TaB2 (space group Pmmn) / MACE-MPA-0 (machine-learned potential) / unit cell volume (Z = 2) 61.99 Å³